DFT results

We ran r²SCAN on BaMgIrSi (space group P4/nmm) and found that its permittivity at 633 nm (ε1) is -2.5 and its permittivity at 633 nm (ε2) is 9.0.

When Hf4C2SbS (space group P-6m2) is calculated with r²SCAN, the permittivity at 633 nm (ε1) is -4.7 and the permittivity at 633 nm (ε2) is 16.

When Au2Zn2Al (space group Pmmn) is calculated with r²SCAN, the permittivity at 633 nm (ε1) is -19 and the permittivity at 633 nm (ε2) is 10.

When PtCuAg2 (space group P4mm) is calculated with r²SCAN, the permittivity at 633 nm (ε1) is -9.8 and the permittivity at 633 nm (ε2) is 17.

We ran r2SCAN+U on AgNiF4 (space group Cmmm) and found that its permittivity at 633 nm (ε1) is 2.1 and its permittivity at 633 nm (ε2) is 1.7.

We ran r²SCAN on TiCo2Au (space group P4/mmm) and found that its permittivity at 633 nm (ε1) is 5.2 and its permittivity at 633 nm (ε2) is 52.

When NbRh2Al3 (space group P4/mmm) is calculated with r²SCAN, the permittivity at 633 nm (ε1) is -2.2 and the permittivity at 633 nm (ε2) is 19.

We ran r²SCAN on Pd5Au6In (space group Cmmm) and found that its permittivity at 633 nm (ε1) is -7.7 and its permittivity at 633 nm (ε2) is 15.